Simulation summary

At the r2SCAN meta-GGA level, hexagonal Ga<sub>2</sub>S<sub>3</sub> shows a total magnetic moment per formula unit of 0.00 μB. According to DFT-LDA, RuNb3Se6 [P6322] has a total magnetic moment per formula unit of 0.00 μB. According to r2SCAN+rVV10, tetragonal Co1 Fe2 Ni4 [I4/mmm] (remark: another spin order may be lower) has a total magnetic moment per formula unit of 10.15 μB. According to DFT-LDA, orthorhombic Au1 Rb1 Te3 U1 [Cmcm] (remark: other calculations of this phase find no net moment) has a total magnetic moment per formula unit of 2.00 μB. According to r2SCAN+D4, tetragonal Te1 Zr2 [P4/nmm] has a total magnetic moment per formula unit of 0.00 μB. At the r2SCAN meta-GGA level, tetragonal O4 Ti1 V1 [I-4m2] shows a total magnetic moment per formula unit of 1.00 μB. According to HSE06 hybrid DFT, InGa3O6 [Cm] has a total magnetic moment per formula unit of 0.00 μB. According to r2SCAN meta-GGA, FER-type zeolite SiO<sub>2</sub> [Immm] has a total magnetic moment per formula unit of 0.00 μB. According to r2SCAN meta-GGA, orthorhombic In3 Ni2 Rh1 [Cmmm] has a total magnetic moment per formula unit of 0.00 μB. At the r2SCAN+rVV10 level, rhombohedral In2 Se4 Y1 [R-3m] shows a total magnetic moment per formula unit of 0.00 μB. According to r2SCAN meta-GGA, monoclinic Mn1 O6 Sr3 Tl1 [C2/c] (remark: another spin order may be lower) has a total magnetic moment per formula unit of 4.00 μB. At the r2SCAN+rVV10 level, monoclinic Hf1 O1 Zr4 [C2/c] shows a total magnetic moment per formula unit of 0.00 μB. At the r2SCAN meta-GGA level, rhombohedral Al9 Ca5 [R-3m] shows a total magnetic moment per formula unit of 0.00 μB. At the r2SCAN meta-GGA level, monoclinic Ga1 Li1 O4 V1 [C2/c] shows a total magnetic moment per formula unit of 0.00 μB. At the DFT-LDA level, rhombohedral Cl6 Co1 Cr1 [R3] shows a total magnetic moment per formula unit of 3.00 μB. At the r2SCAN meta-GGA level, hexagonal Ga1 La1 Mg1 [P-62m] shows a total magnetic moment per formula unit of 0.00 μB.